compound; space group; theory; remark; result
beta-plumbic oxide; -; r2SCAN+rVV10; -; "volume of the unit cell 85.03 Å³; number of formula units Z 2; volume per atom 14.17 Å³"
Ta2Si; P-3m1; PBE; -; "unit-cell volume (3 atoms) 53.13 Å³; volume per atom 17.71 Å³"
ScInAl₂N₄; Pm; PBEsol; -; unit cell volume (8 atoms) 100.4 Å³
BaPbSO₆; F4̄3m; PBE; -; volume of the unit cell (Z = 4) 569.7 Å³
magnesium fluorotitanate (MgTiF₆); Imma; r2SCAN; -; "unit cell volume (32 atoms) 562.2 Å³; volume per atom 17.57 Å³"
ordered Si₁.₅Ge₀.₅C; P3m1; PET-MAD-S 1.6 (machine-learned potential); -; "volume of the conventional unit cell (6 atoms) 78.75 Å³; volume per atom 13.12 Å³"
HgAu₂SiTe₄; I4̄2m; r2SCAN+rVV10; -; unit cell volume (Z = 2) 486.4 Å³
AgS; C2/m; r2SCAN+D4; -; "cell volume 167.0 Å³; number of formula units Z 4"
Hf₂Zr₅TlC₆Bi; P3m1; r2SCAN; -; conventional cell volume (Z = 1) 239.4 Å³
Os₂Sb₂TeS; P1̄; HSE06; -; volume of the conventional unit cell (12 atoms) 242.5 Å³
Si₃Se₄; C2/m; r2SCAN; -; unit-cell volume (14 atoms) 295.8 Å³
YSc₄AlN₆; C2; PBE; -; "conventional cell volume 279.0 Å³; number of atoms in the cell 24"
wurtzite zinc monoxide; -; PET-MAD-S 1.6 (machine-learned potential); -; "unit cell volume (4 atoms) 47.20 Å³; volume per atom 11.80 Å³"
Cu₃MoO₃F₃; R3; r2SCAN; -; "unit-cell volume (hexagonal axes) 358.5 Å³; number of atoms in the cell 30"
Hf₃Zr₃PtPd; R3; HSE06; -; "cell volume V (hexagonal axes) 480.5 Å³; number of atoms in the cell 24"
Pb₄Bi₂IBr; P2/m; r2SCAN; -; volume of the conventional unit cell (8 atoms) 291.3 Å³
Sr3Ag2Zn2Sb4; P-3m1; r2SCAN; -; "unit cell volume 310.7 Å³; number of formula units Z 1"
GaAlO₃; R3c; PBEsol; -; unit cell volume (hexagonal axes, 30 atoms) 273.1 Å³
HfTiMoC₂N; Imm2; r2SCAN; -; "volume of the unit cell (12 atoms) 130.0 Å³; volume per atom 10.83 Å³"
NiInGaO₄; C2/c; r2SCAN+U; -; "unit cell volume 639.5 Å³; number of formula units Z 8"
Pd₉Al₂In; Immm; r2SCAN; -; volume of the unit cell (24 atoms) 361.0 Å³
Zn₃Al₃Ga₂; R3̄m; WC; -; "unit cell volume (hexagonal axes) 383.0 Å³; number of atoms in the cell 24; volume per atom 15.96 Å³"
CrRh₃O₆; P2/c; r2SCAN+U; -; "unit cell volume 804.0 Å³; number of atoms in the cell 80"
zinc-blende iron monoxide; -; MACE-MPA-0 (machine-learned potential); not the ground state; volume of the conventional unit cell (8 atoms) 105.9 Å³